Calculated properties

Q: What does DFT-r2SCAN give for Si3B4O12 (space group No. 220)?
A: The magnetic moment is 0.00 μB per atom.

Task: estimate the DFT-r2SCAN result for YN (space group P63/mmc).
Answer: magnetic moment 0.00 μB per atom

Task: estimate the r2SCAN+SOC result for the Pt3Co2 (110) surface (space group No. 139) (film thickness 3.8 Å).
Answer: magnetic moment 1.15 μB per atom

Task: estimate the DFT-r2SCAN result for HfY15O24 (space group No. 5).
Answer: magnetic moment 0.03 μB per atom

Task: estimate the r2SCAN+rVV10 result for RbCuO4H4 (space group No. 12).
Answer: magnetic moment 0.00 μB per atom

Task: estimate the DFT-r2SCAN result for Fe3Ir2 (space group C2/m).
Answer: magnetic moment 0.00 μB per atom

Task: estimate the r2SCAN+U result for CaV4O9 (space group P4/n).
Answer: magnetic moment 0.00 μB per atom

Task: estimate the DFT-r2SCAN result for Ruddlesden–Popper Cr3Sr4O10 (biaxial ε∥ = +1.6%, (001) plane) (remark: not the ground state).
Answer: magnetic moment 0.35 μB per atom

Task: estimate the DFT-r2SCAN result for Al2Fe3Nb (space group No. 12).
Answer: magnetic moment 0.00 μB per atom

Q: What does DFT-r2SCAN give for NbTa2B2 (space group No. 127)?
A: The magnetic moment is 0.00 μB per atom.

Task: estimate the DFT-r2SCAN result for Fe7Si6 (space group No. 148) (remark: the magnetic order is undecided).
Answer: magnetic moment 0.17 μB per atom

Q: What does DFT-r2SCAN give for RuBa2K3O6 (space group No. 12)?
A: The magnetic moment is 0.00 μB per atom.

Task: estimate the r2SCANh result for Be2C (space group No. 186).
Answer: magnetic moment 0.00 μB per atom

Q: What does DFT-r2SCAN give for Y2ZrInO (space group P4/mmm)?
A: The magnetic moment is 0.00 μB per atom.

Q: What does DFT-r2SCAN give for V3Ca5O13 (space group No. 176)?
A: The magnetic moment is 0.00 μB per atom.

Q: What does r2SCAN+U give for InCrUO6 (space group P-31c)?
A: The magnetic moment is 0.33 μB per atom.